DFT results

| Compound | Symmetry | Functional | Result |
|---|---|---|---|
| MoPt8 | I4/mmm, No. 139 | PET-OMat-S (machine-learned potential) | unit cell volume 279.4 Å³; number of formula units Z 2 |
| TlScCl2F4 | C2/m | r²SCAN | unit cell volume (16 atoms) 287.4 Å³ |
| RbAu2PS4 | I222 | r²SCAN | unit cell volume (Z = 2) 423.4 Å³ |
| RbN3 | P4/mmm, No. 123 | PET-MAD-S 1.6 (machine-learned potential) | unit cell volume (4 atoms) 78.55 Å³ |
| Fe4AlGe | C2/m, No. 12 | r²SCAN | unit cell volume 148.9 Å³; number of formula units Z 2 |
| ZrTi3O8 | P-4m2, No. 115 | GGA-PBE | unit cell volume 148.7 Å³; number of formula units Z 1; volume per atom 12.39 Å³ |
| Rb2CdSnTe4 | I-42m, No. 121 | r2SCAN+rVV10 | unit cell volume 573.8 Å³; number of formula units Z 2; volume per atom 35.86 Å³ |
| Au2In | P63/mmc, No. 194 | GGA-PBEsol | unit cell volume (Z = 2) 111.4 Å³ |
| BaWCu2 | R-3m | r²SCAN | unit cell volume (hexagonal axes, 24 atoms) 581.5 Å³ |
| LaCrMoO6 | P-31c, No. 163 | r2SCAN+U | unit cell volume (18 atoms) 236.9 Å³; volume per atom 13.16 Å³ |
| SbAs3N4O4 | P1, No. 1 | LDA | unit cell volume (Z = 1) 184.9 Å³ |
| RhAg5 | P4/mmm, No. 123 | r²SCAN | unit cell volume 99.81 Å³; number of formula units Z 1 |
| Ge4AsTe5 | C2/m | r2SCAN+rVV10 | unit cell volume 1094 Å³; number of atoms in the cell 40; volume per atom 27.34 Å³ |
| La2TiO5 | Cmcm, No. 63 | HSE | unit cell volume (Z = 4) 505.9 Å³; volume per atom 15.81 Å³ |
| BiSc4Te3 | I4/mmm, No. 139 | GGA-PBEsol | unit cell volume 397.8 Å³; number of formula units Z 2; volume per atom 24.86 Å³ |
| AgPdIn2Bi2 | F222, No. 22 | HSE | unit cell volume 567.2 Å³; number of formula units Z 4 |